Simulation summary

- monoclinic Sc₆NiGa₃ [P2₁/m]: r2SCAN meta-GGA bulk resistivity times mean free path along the axis where the product is largest 48.3 ×10⁻¹⁶ Ω m²
- Y2CuAg [P4/mmm]: r2SCAN meta-GGA interband imaginary permittivity ε″ at 0.5 eV 50, interband imaginary permittivity ε″ at 0.75 eV 51, interband imaginary permittivity ε″ at 1 eV 29, interband imaginary permittivity ε″ at 1.25 eV 11, interband imaginary permittivity ε″ at 1.5 eV 6.3, interband imaginary permittivity ε″ at 2 eV 5.6
- hexagonal Mn₂Ge [P-62m]: r2SCAN meta-GGA net magnetization 2.09 μB per atom
- Fr2NiO2 [I4/mmm]: r2SCAN+U+rVV10 ΔE to next VB (same spin) 0.00 eV
- rhombohedral lithium antimony hexafluoride [R-3], Li-site vacancy (VLi), in the growth regime where the defect forms most readily: r2SCAN with HSE06 band edges (remark: further charges may be stable) ΔEf(q = +1) with the Fermi energy at the VBM 1.70 eV, ΔEf(q = 0) with the Fermi energy at the VBM 1.13 eV, ΔEf(q = -1) with the Fermi energy at the VBM 4.00 eV
- Na2AsBr5 [C2]: r2SCAN+rVV10 shifted to the HSE06 gap theoretical optical absorption onset relative to Eg 0.05 eV, lowest photon energy with direct absorption coefficient α_dir ≥ 10 μm⁻¹ 2.62 eV, direct optical absorption coefficient α at λ = 589 nm 0.00 per μm, photovoltaic efficiency limit of a 0.5 μm film from direct optical transitions 11.9 %
- triclinic C₁₄H₁₈N₆ [P-1]: r2SCAN+rVV10 dNN(C–H) 1.09 Å, shortest N–N bond length 1.14 Å, dNN(C–N) 1.50 Å
- orthorhombic CsSmGeS₄ [P2₁2₁2₁]: r2SCAN+rVV10 bulk modulus 26 GPa
- tetragonal Ti₂Mo₂Rh [I4/mmm]: PET-OMat-S (machine-learned potential) bulk modulus 193 GPa
- trigonal yttrium(III) hydride [P-3c1]: r2SCAN meta-GGA (remark: has imaginary modes) most imaginary phonon frequency -183 1/cm
- triclinic MgTi₃V₅O₁₆(010) slab [P1], terminated by half a plane of O, with O beneath: r2SCAN meta-GGA surface energy averaged over both terminations 0.97 J/m^2, half the trace of the mean surface stress tensor (tensile positive) 0.8 N/m
- Cd₀.₆₈₇₅Zn₀.₃₁₂₅Se/Cd₀.₈₇₅Mg₀.₁₂₅S₀.₆₂₅Se₀.₃₇₅ heterojunction, coherently strained to (001)-oriented InP: HSE06 with spin–orbit coupling Ec(second layer) - Ec(first layer) 0.0152 eV, Ev(first layer) - Ev(second layer) 0.388 eV, theoretical energy gap of the first layer 1.56 eV, theoretical energy gap of the second layer 1.96 eV
- RuPtAl2 [P4/mmm]: MACE-MPA-0 (machine-learned potential) heat of formation -0.93 eV per atom
- Sc2S3-type lutetium sesquiselenide, absolute temperature 600 K: r2SCAN+rVV10 ω at 50% κph accumulation (100 nm grains) 38 1/cm, ω at 90% κph accumulation (100 nm grains) 87 1/cm
- monoclinic VH₂Cl₆ [C2]: HSE06 hybrid DFT theoretical Eg 2.10 eV
- pseudobrookite Sc₂TiO₅(110) slab, against: GaAs: HSE06, as a correction to r2SCAN surface ionisation energy calculated with HSE06 7.41 eV, surface electron affinity χ calculated with HSE06 2.42 eV